Computed values

According to r2SCAN, hexagonal MnNiGa (space group P63/mmc) has a zz component of the Mn electric-field-gradient tensor in its principal axis system of -2.24 ×10²¹ V/m², an asymmetry parameter of the electric field gradient at Mn of 0.00, an absolute value of the nuclear quadrupole coupling constant of manganese of 17.9 MHz, a position of the highest-frequency peak in the manganese NQR spectrum of 5.37 MHz, a zz component of the Ni electric-field-gradient tensor in its principal axis system of 3.01 ×10²¹ V/m² and an asymmetry parameter of the electric field gradient at Ni of 0.00. According to r2SCAN, Ba$_3$Zn$_2$Si$_2$ (space group No. 12) has a zz component of the Zn electric-field-gradient tensor in its principal axis system of 9.75 ×10²¹ V/m², an asymmetry parameter of the electric field gradient at Zn of 0.53, an absolute value of the nuclear quadrupole coupling constant of zinc of 28.8 MHz, a position of the highest-frequency peak in the zinc NQR spectrum of 8.23 MHz, a zz component of the Si electric-field-gradient tensor in its principal axis system of 2.44 ×10²¹ V/m² and an asymmetry parameter of the electric field gradient at Si of 0.66. According to r2SCAN, Sc3IrAl3Ge2 (space group P-62m) has a zz component of the Sc electric-field-gradient tensor in its principal axis system of -1.63 ×10²¹ V/m², an asymmetry parameter of the electric field gradient at Sc of 0.84, an absolute value of the nuclear quadrupole coupling constant of scandium of 8.67 MHz, a position of the highest-frequency peak in the scandium NQR spectrum of 1.72 MHz, a zz component of the Al electric-field-gradient tensor in its principal axis system of -2.81 ×10²¹ V/m² and an asymmetry parameter of the electric field gradient at Al of 0.58. At the r2SCAN level, Ce$_2$O$_2$Te (space group No. 139) shows a zz component of the O electric-field-gradient tensor in its principal axis system of 0.48 ×10²¹ V/m², an asymmetry parameter of the electric field gradient at O of 0.65, an absolute value of the nuclear quadrupole coupling constant of oxygen of 0.297 MHz, a position of the highest-frequency peak in the oxygen NQR spectrum of 0.083 MHz, a zz component of the Te electric-field-gradient tensor in its principal axis system of -1.14 ×10²¹ V/m² and an asymmetry parameter of the electric field gradient at Te of 0.49. At the r2SCAN level, Sr$_3$Pd (space group No. 62) shows a zz component of the Pd electric-field-gradient tensor in its principal axis system of 4.97 ×10²¹ V/m², an asymmetry parameter of the electric field gradient at Pd of 0.74, an absolute value of the nuclear quadrupole coupling constant of palladium of 79.2 MHz and a position of the highest-frequency peak in the palladium NQR spectrum of 21.9 MHz. At the r²SCAN+U level, BaLaMnSnO6 (space group Cm) shows a zz component of the Ba electric-field-gradient tensor in its principal axis system of -6.96 ×10²¹ V/m², an asymmetry parameter of the electric field gradient at Ba of 0.78, an absolute value of the nuclear quadrupole coupling constant of barium of 39.7 MHz, a position of the highest-frequency peak in the barium NQR spectrum of 21.8 MHz, a zz component of the La electric-field-gradient tensor in its principal axis system of -5.74 ×10²¹ V/m² and an asymmetry parameter of the electric field gradient at La of 0.74. At the r2SCAN level, BaScCo$_4$P$_4$ (space group No. 123) shows a zz component of the Ba electric-field-gradient tensor in its principal axis system of -10.8 ×10²¹ V/m², an asymmetry parameter of the electric field gradient at Ba of 0.00, an absolute value of the nuclear quadrupole coupling constant of barium of 61.6 MHz, a position of the highest-frequency peak in the barium NQR spectrum of 30.8 MHz, a zz component of the Sc electric-field-gradient tensor in its principal axis system of -1.23 ×10²¹ V/m² and an asymmetry parameter of the electric field gradient at Sc of 0.00. According to r²SCAN+rVV10, AgScTe$_3$ (space group No. 11) has a zz component of the Ag electric-field-gradient tensor in its principal axis system of 5.79 ×10²¹ V/m², an asymmetry parameter of the electric field gradient at Ag of 0.18, a zz component of the Sc electric-field-gradient tensor in its principal axis system of 0.69 ×10²¹ V/m², an asymmetry parameter of the electric field gradient at Sc of 0.59, an absolute value of the nuclear quadrupole coupling constant of scandium of 3.68 MHz and a position of the highest-frequency peak in the scandium NQR spectrum of 0.760 MHz. According to r2SCAN, SrBiO(AsO$_4$) (space group No. 2) has a zz component of the Sr electric-field-gradient tensor in its principal axis system of 3.52 ×10²¹ V/m², an asymmetry parameter of the electric field gradient at Sr of 0.51, an absolute value of the nuclear quadrupole coupling constant of strontium of 26.0 MHz, a position of the highest-frequency peak in the strontium NQR spectrum of 4.24 MHz, a zz component of the Bi electric-field-gradient tensor in its principal axis system of -78.5 ×10²¹ V/m² and an asymmetry parameter of the electric field gradient at Bi of 0.39. At the r²SCAN+rVV10 level, C$_{12}$H$_{18}$Cl$_2$N$_2$O$_2$ (space group No. 2) shows a zz component of the O electric-field-gradient tensor in its principal axis system of -14.0 ×10²¹ V/m², an asymmetry parameter of the electric field gradient at O of 0.83, an absolute value of the nuclear quadrupole coupling constant of oxygen of 8.64 MHz, a position of the highest-frequency peak in the oxygen NQR spectrum of 2.35 MHz, a zz component of the N electric-field-gradient tensor in its principal axis system of -2.16 ×10²¹ V/m² and an asymmetry parameter of the electric field gradient at N of 0.21. According to r2SCAN, Zr$_4$NiSn (space group No. 124) has a zz component of the Zr electric-field-gradient tensor in its principal axis system of 6.09 ×10²¹ V/m², an asymmetry parameter of the electric field gradient at Zr of 0.37, an absolute value of the nuclear quadrupole coupling constant of zirconium of 25.9 MHz, a position of the highest-frequency peak in the zirconium NQR spectrum of 7.58 MHz, a zz component of the Ni electric-field-gradient tensor in its principal axis system of 4.22 ×10²¹ V/m² and an asymmetry parameter of the electric field gradient at Ni of 0.00. According to r2SCAN, Ta$_3$Sb (space group No. 123) has a zz component of the Sb electric-field-gradient tensor in its principal axis system of 4.62 ×10²¹ V/m², an asymmetry parameter of the electric field gradient at Sb of 0.00, an absolute value of the nuclear quadrupole coupling constant of antimony of 60.6 MHz and a position of the highest-frequency peak in the antimony NQR spectrum of 18.2 MHz. At the r2SCAN level, MoCr$_2$Ir$_5$ (space group No. 42) shows a zz component of the Mo electric-field-gradient tensor in its principal axis system of -1.77 ×10²¹ V/m², an absolute value of the nuclear quadrupole coupling constant of molybdenum of 0.942 MHz, a position of the highest-frequency peak in the molybdenum NQR spectrum of 0.282 MHz, a zz component of the Cr electric-field-gradient tensor in its principal axis system of 0.95 ×10²¹ V/m² and an asymmetry parameter of the electric field gradient at Cr of 0.92. According to r2SCAN, YMnS$_3$ (space group No. 62) has a zz component of the Y electric-field-gradient tensor in its principal axis system of -5.08 ×10²¹ V/m², an asymmetry parameter of the electric field gradient at Y of 0.13, a zz component of the Mn electric-field-gradient tensor in its principal axis system of 2.02 ×10²¹ V/m², an asymmetry parameter of the electric field gradient at Mn of 0.27, an absolute value of the nuclear quadrupole coupling constant of manganese of 16.1 MHz and a position of the highest-frequency peak in the manganese NQR spectrum of 4.76 MHz. At the r²SCAN+U level, KFe$_2$(HSeO$_3$)(SeO$_3$)$_3$ (space group No. 3) shows a zz component of the H electric-field-gradient tensor in its principal axis system of 2.33 ×10²¹ V/m², an asymmetry parameter of the electric field gradient at H of 0.17, an absolute value of the nuclear quadrupole coupling constant of hydrogen of 0.161 MHz and a position of the highest-frequency peak in the hydrogen NQR spectrum of 0.128 MHz. According to r2SCAN, SrAgBiF6 (space group P42nm) has a zz component of the Ag electric-field-gradient tensor in its principal axis system of 6.10 ×10²¹ V/m², an asymmetry parameter of the electric field gradient at Ag of 0.78, a zz component of the Sr electric-field-gradient tensor in its principal axis system of 5.39 ×10²¹ V/m², an asymmetry parameter of the electric field gradient at Sr of 0.60, an absolute value of the nuclear quadrupole coupling constant of strontium of 39.8 MHz and a position of the highest-frequency peak in the strontium NQR spectrum of 6.43 MHz. According to r²SCAN+rVV10, La$_2$Sb$_2$TeS (space group No. 99) has a zz component of the Sb electric-field-gradient tensor in its principal axis system of -45.0 ×10²¹ V/m², an asymmetry parameter of the electric field gradient at Sb of 0.01, an absolute value of the nuclear quadrupole coupling constant of antimony of 591 MHz, a position of the highest-frequency peak in the antimony NQR spectrum of 177 MHz, a zz component of the Te electric-field-gradient tensor in its principal axis system of -5.47 ×10²¹ V/m² and an asymmetry parameter of the electric field gradient at Te of 0.00. According to r²SCAN+rVV10, BaAu$_2$GeTe$_2$S$_2$ (space group No. 5) has a zz component of the Ba electric-field-gradient tensor in its principal axis system of -6.64 ×10²¹ V/m², an asymmetry parameter of the electric field gradient at Ba of 0.94, an absolute value of the nuclear quadrupole coupling constant of barium of 37.9 MHz, a position of the highest-frequency peak in the barium NQR spectrum of 21.5 MHz and a zz component of the Ge electric-field-gradient tensor in its principal axis system of -1.52 ×10²¹ V/m². According to r2SCAN, Sr₂ZrIrO₆ (space group I4/m) has a zz component of the Sr electric-field-gradient tensor in its principal axis system of -3.66 ×10²¹ V/m², an asymmetry parameter of the electric field gradient at Sr of 0.00, an absolute value of the nuclear quadrupole coupling constant of strontium of 27.0 MHz, a position of the highest-frequency peak in the strontium NQR spectrum of 4.50 MHz, a zz component of the Zr electric-field-gradient tensor in its principal axis system of 0.16 ×10²¹ V/m² and an asymmetry parameter of the electric field gradient at Zr of 0.00. At the r2SCAN level, Ca$_2$RhIr$_3$P$_4$ (space group No. 115) shows a zz component of the Ca electric-field-gradient tensor in its principal axis system of 0.56 ×10²¹ V/m², an asymmetry parameter of the electric field gradient at Ca of 0.47, an absolute value of the nuclear quadrupole coupling constant of calcium of 0.552 MHz, a position of the highest-frequency peak in the calcium NQR spectrum of 0.116 MHz, a zz component of the Rh electric-field-gradient tensor in its principal axis system of -3.79 ×10²¹ V/m² and an asymmetry parameter of the electric field gradient at Rh of 0.00. According to r2SCAN, LiRaYO$_3$ (space group No. 63) has a zz component of the Y electric-field-gradient tensor in its principal axis system of 7.42 ×10²¹ V/m² and an asymmetry parameter of the electric field gradient at Y of 0.03. At the r²SCAN+U level, Ac$_2$AlVO$_6$ (space group No. 12) shows a zz component of the V electric-field-gradient tensor in its principal axis system of -7.84 ×10²¹ V/m², an asymmetry parameter of the electric field gradient at V of 0.01, an absolute value of the nuclear quadrupole coupling constant of vanadium of 9.86 MHz and a position of the highest-frequency peak in the vanadium NQR spectrum of 2.11 MHz. At the r2SCAN level, TlCu$_2$Se$_2$ (space group No. 139) shows a zz component of the Cu electric-field-gradient tensor in its principal axis system of 1.85 ×10²¹ V/m², an asymmetry parameter of the electric field gradient at Cu of 0.00, an absolute value of the nuclear quadrupole coupling constant of copper of 9.82 MHz, a position of the highest-frequency peak in the copper NQR spectrum of 4.91 MHz, a zz component of the Se electric-field-gradient tensor in its principal axis system of -5.16 ×10²¹ V/m² and an asymmetry parameter of the electric field gradient at Se of 0.00. At the r²SCAN+rVV10 level, K$_4$GeBr$_6$ (space group No. 128) shows a zz component of the K electric-field-gradient tensor in its principal axis system of -1.23 ×10²¹ V/m², an asymmetry parameter of the electric field gradient at K of 0.54, an absolute value of the nuclear quadrupole coupling constant of potassium of 1.79 MHz, a position of the highest-frequency peak in the potassium NQR spectrum of 0.937 MHz, a zz component of the Ge electric-field-gradient tensor in its principal axis system of -5.54 ×10²¹ V/m² and an asymmetry parameter of the electric field gradient at Ge of 0.00. At the r2SCAN level, Nb$_2$FeIn (space group No. 123) shows a zz component of the Nb electric-field-gradient tensor in its principal axis system of 1.52 ×10²¹ V/m², an asymmetry parameter of the electric field gradient at Nb of 0.48, an absolute value of the nuclear quadrupole coupling constant of niobium of 11.7 MHz, a position of the highest-frequency peak in the niobium NQR spectrum of 1.92 MHz, a zz component of the Fe electric-field-gradient tensor in its principal axis system of 1.17 ×10²¹ V/m² and an asymmetry parameter of the electric field gradient at Fe of 0.57. At the r2SCAN level, BaMg$_2$Ni$_9$ (space group No. 166) shows a zz component of the Ba electric-field-gradient tensor in its principal axis system of -4.33 ×10²¹ V/m², an asymmetry parameter of the electric field gradient at Ba of 0.00, an absolute value of the nuclear quadrupole coupling constant of barium of 24.7 MHz, a position of the highest-frequency peak in the barium NQR spectrum of 12.4 MHz, a zz component of the Mg electric-field-gradient tensor in its principal axis system of 0.15 ×10²¹ V/m² and an asymmetry parameter of the electric field gradient at Mg of 0.00. According to r2SCAN, EuZnAsF (space group No. 129) has a zz component of the Eu electric-field-gradient tensor in its principal axis system of 4.49 ×10²¹ V/m², an asymmetry parameter of the electric field gradient at Eu of 0.01, an absolute value of the nuclear quadrupole coupling constant of europium of 98.0 MHz, a position of the highest-frequency peak in the europium NQR spectrum of 29.4 MHz, a zz component of the Zn electric-field-gradient tensor in its principal axis system of -1.05 ×10²¹ V/m² and an asymmetry parameter of the electric field gradient at Zn of 0.01. According to r²SCAN+rVV10, C11H5AuCl2F5N (space group P-1) has a zz component of the N electric-field-gradient tensor in its principal axis system of -3.46 ×10²¹ V/m², an asymmetry parameter of the electric field gradient at N of 0.03, an absolute value of the nuclear quadrupole coupling constant of nitrogen of 1.71 MHz and a position of the highest-frequency peak in the nitrogen NQR spectrum of 1.30 MHz. At the r2SCAN level, Hf$_2$Mn$_3$Ge (space group No. 194) shows a zz component of the Hf electric-field-gradient tensor in its principal axis system of -13.0 ×10²¹ V/m², an asymmetry parameter of the electric field gradient at Hf of 0.16, an absolute value of the nuclear quadrupole coupling constant of hafnium of 1062 MHz, a position of the highest-frequency peak in the hafnium NQR spectrum of 227 MHz, a zz component of the Mn electric-field-gradient tensor in its principal axis system of -3.29 ×10²¹ V/m² and an asymmetry parameter of the electric field gradient at Mn of 0.47. According to r2SCAN, Li3CaReN3 (space group R-3) has a zz component of the Li electric-field-gradient tensor in its principal axis system of -0.141 ×10²¹ V/m², an asymmetry parameter of the electric field gradient at Li of 0.65, an absolute value of the nuclear quadrupole coupling constant of lithium of 0.136 MHz, a position of the highest-frequency peak in the lithium NQR spectrum of 0.073 MHz, a zz component of the Ca electric-field-gradient tensor in its principal axis system of -2.08 ×10²¹ V/m² and an asymmetry parameter of the electric field gradient at Ca of 0.00. According to r2SCAN, RuOsP$_4$ (space group No. 10) has a zz component of the Ru electric-field-gradient tensor in its principal axis system of 17.9 ×10²¹ V/m², an asymmetry parameter of the electric field gradient at Ru of 0.80, an absolute value of the nuclear quadrupole coupling constant of ruthenium of 199 MHz and a position of the highest-frequency peak in the ruthenium NQR spectrum of 54.3 MHz. According to r2SCAN, MgAg$_4$Ga$_2$ (space group No. 70) has a zz component of the Ga electric-field-gradient tensor in its principal axis system of 6.10 ×10²¹ V/m², an asymmetry parameter of the electric field gradient at Ga of 0.47, an absolute value of the nuclear quadrupole coupling constant of gallium of 25.2 MHz and a position of the highest-frequency peak in the gallium NQR spectrum of 13.1 MHz.